First-principles data

compound	symmetry	functional	result
tetragonal titanium zirconium carbide Ti₄ZrC₄	I4/m, no. 87	PET-MAD-S 1.6 (machine-learned potential)	volume of the conventional unit cell 216.4 Å³; number of formula units Z 2
Mn2N	Pnnm	r2SCAN	volume of the conventional unit cell 59.84 Å³; number of atoms in the cell 6
orthorhombic potassium bismuth hafnium oxide KBiHf₂O₆	Amm2, no. 38	PBEsol	volume of the conventional unit cell (Z = 2) 278.4 Å³
SrCd2Sb2	P-3m1	r2SCAN	volume of the conventional unit cell (Z = 1) 153.9 Å³
monoclinic Pd-Au-In compound Pd₈AuIn₂	C2/m, no. 12	PBEsol	volume of the conventional unit cell (22 atoms) 343.1 Å³; volume per atom 15.60 Å³
tetragonal silver mercury gallium sulfide AgHg₂GaS₄	I-42m, no. 121	HISS+SOC	volume of the conventional unit cell (16 atoms) 372.3 Å³
trigonal B₇AsO₁₂	P3₁, no. 144	r2SCAN	volume of the conventional unit cell (60 atoms) 607.2 Å³
LaSc2Ge3	P-1	r2SCAN	volume of the conventional unit cell 795.6 Å³; number of atoms in the cell 36; volume per atom 22.10 Å³
rhombohedral indium gallium aluminum arsenide InGa₂Al₂As₅	R3m, no. 160	PET-OMat-S (machine-learned potential)	volume of the conventional unit cell (hexagonal axes) 744.9 Å³; number of atoms in the cell 30
orthorhombic cobalt nickel phosphide Co₃NiP₂	Pmc2₁, no. 26	r2SCAN	volume of the conventional unit cell 127.1 Å³; number of formula units Z 2; volume per atom 10.59 Å³
tetragonal barium manganese ruthenium phosphide BaMnRuP₂	I-4m2, no. 119	SevenNet-l3i5 (machine-learned potential)	volume of the conventional unit cell 195.2 Å³; number of formula units Z 2; volume per atom 19.52 Å³
triclinic AlScCu₂S₃Se	P1, no. 1	PET-MAD-S 1.6 (machine-learned potential)	volume of the conventional unit cell 162.3 Å³; number of formula units Z 1